Q: What does r2SCAN give for RaPb2BrF5 (P4/nmm)?
A: The electron effective mass is 0.50 m_e.

Q: What does r2SCAN give for Y2MgRh4As3 (P-4m2)?
A: The states at the Fermi level is 0.38 per eV per atom.

Task: estimate the r2SCAN result for LiNiN (Pmc2_1).
Answer: formation energy -0.11 eV/atom

Task: estimate the DD-RSH-CAM result for BeSi2S (R3m).
Answer: calculated excess of the least direct gap over the band gap by DD-RSH-CAM 1.15 eV

Q: What does r2SCAN give for enargite-type copper thiophosphate?
A: The lattice thermal conductivity in its best direction at 300 K by the Boltzmann equation in r2SCAN is 5.86 W/(m K).

Q: What does r2SCAN with spin–orbit coupling give for Pd3P2Se6S2 (P-3m1)?
A: The valence spin splitting is 0.00 meV, the valence spin splitting coefficient α is 0.00 eV Å, the conduction spin splitting is 0.00 meV and the conduction spin splitting coefficient α is 0.00 eV Å.

Task: estimate the r2SCAN+U result for RbU(PO4)2 (P-3m1).
Answer: sizes of spin moments (with spin-orbit coupling, U) 0.82 μB and net spin moment (with spin-orbit coupling) 0.93 μB per formula unit

Q: What does r2SCAN+rVV10 give for C8H17BrN2 (P2_1)?
A: The electron effective mass is 1.90 m_e.

Task: estimate the r2SCAN result for kappa-phase Hf9Mo4Ni.
Answer: shear modulus 54.8 GPa, Young's modulus 147 GPa, Poisson ratio 0.34, density 12.4 g/cm³, hydrostatic bulk modulus 149 GPa and universal anisotropy index 0.01

Task: estimate the r2SCAN+U result for Pb2NiPuO8 (Cmmm).
Answer: mean Bader basin volume (Pb) 13.9 Å³, mean Bader basin volume (Ni) 9.6 Å³, mean Bader basin volume (Pu) 13.9 Å³ and mean Bader basin volume (O) 13.8 Å³

Task: estimate the OFR2 result for HfSn2Se6 (C2/m) (remark: doubtful: it includes the strain energy of another functional's geometry).
Answer: formation energy -0.71 eV/atom

Q: What does r2SCAN with HSE06 band edges give for a Mg(Ga) center in AgZn2GaSe4 (I-42m) (Δμ at the growth limit of lowest defect ΔH_f) (remark: further charges may be stable)?
A: The formation energy with Fermi level at valence band top (charge 0) is 1.14 eV and the formation energy with Fermi level at valence band top (charge -1) is 1.27 eV.

Q: What does HSE06 give for a N(Se) center in Zn8TeSe7 (F-43m) (24g site at (0.5, 0.25, 0.25))?
A: The transition level above valence band (0/-1) is 0.10 eV and the transition level below conduction band (0/-1) is 2.02 eV.

Task: estimate the r2SCAN result for La4AgGa3 (P4/mmm).
Answer: states at the Fermi level per eV per atom of its element (La 5d) 0.74, states at the Fermi level per eV per atom of its element (La 4f) 0.095, states at the Fermi level per eV per atom of its element (Ag 4d) 0.085, states at the Fermi level per eV per atom of its element (Ga 4s) 0.029 and states at the Fermi level per eV per atom of its element (Ga 4p) 0.54

Task: estimate the r2SCAN, from the Fermi surface result for Ag4Au2Bi (Cmcm).
Answer: mean plasma frequency 5.79 eV

Task: estimate the r2SCAN result for Ti5MoRu4 (P4/mmm).
Answer: bulk modulus 218 GPa